DFT results

r2SCAN+rVV10 predicts that bilayer InSb2S4Cl has a W_sep of 0.402 J m-2, a shear stiffness of 17.9 GPa/nm and a van der Waals gap (nucleus to nucleus) of 1.751 Å. r2SCAN+rVV10 predicts that P63/mmc V2AlC(0001) on Fm-3m CdF2(111) (remark: this method failed a lab check: work of separation) has an ideal work of separation of 2.24 J m-2.